At the DFT (PBEsol) level, geversite (platinum diantimonide) shows a conventional cell volume of 269.8 Å³ and a number of formula units Z of 4.
At the r2SCAN meta-GGA level, Zr2Ta6Rh (Immm) shows a conventional cell volume of 330.2 Å³ and a number of atoms in the cell of 18.
At the LC-ωPBE level, In2Al2AsBi3 (P3m1) shows a conventional cell volume of 242.9 Å³, a number of atoms in the cell of 8 and a volume per atom of 30.37 Å³.
At the rev-vdW-DF2 level, hexagonal SrNiO3 (P63/mmc) shows a conventional cell volume (10 atoms) of 119.1 Å³.
At the DFT (PBE) level, MgCdZnO3 (Imm2) shows a conventional cell volume (12 atoms) of 164.6 Å³.
At the rev-vdW-DF2 level, TlNbSe2Te2 (P-6m2) shows a conventional cell volume (Z = 1) of 154.4 Å³ and a volume per atom of 25.73 Å³.
According to rVV10, ZnCoSe2 (P-4m2) (remark: not the ground state) has a conventional cell volume of 86.73 Å³ and a number of atoms in the cell of 4.
According to DFT (PBEsol), In2SnS (I-42d) has a conventional cell volume of 488.4 Å³, a number of formula units Z of 4 and a volume per atom of 30.53 Å³.
According to DFT (PBEsol), Nb4Co3Ir5 (P2/m) has a conventional cell volume (Z = 1) of 173.1 Å³.
At the r²SCAN+rVV10 level, K2U2TiS6 (C2/m) shows a conventional cell volume (22 atoms) of 581.2 Å³.
According to r²SCAN+rVV10, Cd4TeS3 (R3m) has a conventional cell volume (hexagonal axes) of 653.0 Å³ and a number of formula units Z of 3.
At the r2SCAN meta-GGA level, PdAg2Au (P4/mmm) shows a conventional cell volume (4 atoms) of 66.64 Å³ and a volume per atom of 16.66 Å³.
At the r2SCAN meta-GGA level, Nb3Mo3RuRh (Pmm2) shows a conventional cell volume of 128.7 Å³ and a number of atoms in the cell of 8.
According to r2SCAN meta-GGA, CuPd2F6 (Pbca) has a conventional cell volume of 451.1 Å³ and a number of formula units Z of 4.
At the DFT (PBEsol) level, ordered MgS0.8Te0.2 (R3m) shows a conventional cell volume (hexagonal axes) of 732.5 Å³ and a number of atoms in the cell of 30.
According to vdW-DF2, Ag2Cu2Al5In3 (Fmm2) has a conventional cell volume of 1056 Å³ and a number of formula units Z of 4.